## Ba2Bi2O5 (P21/m)
HSE06 results
net magnetic moment per formula unit: 0.00 μB

## monoclinic Nb₂SeO₆ (C2/c)
r²SCAN+rVV10 results
magnetic moment: 0.00 μB/formula unit

## tetragonal Mn₃CoIn₄ (P4/mmm)
r2SCAN results
remark: another spin order may be lower
net moment: 12.04 μB/formula unit

## triclinic FeGe₃ (P1̄)
r2SCAN results
net moment per formula unit: 0.00 μB

## Co4Ru3Ni (P-4m2)
PBEsol results
remark: another spin order may be lower
net moment per formula unit: 3.88 μB

## IrCo3Ag (R3m)
PBEsol results
remark: another spin order may be lower
net magnetic moment per formula unit: 5.11 μB

## rhombohedral Sc₂Ti₂ON₂ (R3̄m)
r2SCAN results
net moment: 0.00 μB per formula unit

## orthorhombic CuTe₂O₄I (Pca2₁)
r²SCAN+rVV10 results
total spin moment: 0.00 μB per formula unit

## Cs2BaP2O7 (C2)
r2SCAN results
magnetic moment: 0.00 μB/formula unit

## Rb2IrO2F4 (C2/m)
PBEsol results
remark: other calculations of this phase find no net moment
net moment: 1.00 μB/formula unit

## monoclinic MoO₂ (P2₁/c)
LDA results
net moment per formula unit: 0.00 μB

## cubic Sc₄Ru₇Ge₆ (Im3̄m)
r2SCAN results
net magnetic moment: 0.00 μB/formula unit

## Zr3Zn2O (P4132)
r2SCAN results
remark: the magnetic order is undecided
total spin moment per formula unit: 0.63 μB

## monoclinic GeSeS (Pc)
r²SCAN+D4 results
magnetic moment per formula unit: 0.00 μB

## tetragonal CaFe₂Si₂ (I4/mmm)
r2SCAN results
magnetic moment: 0.00 μB per formula unit

## hexagonal Co₂Mn₃O₈ (P6₃mc)
LDA results
remark: not the ground state
net magnetic moment per formula unit: 10.84 μB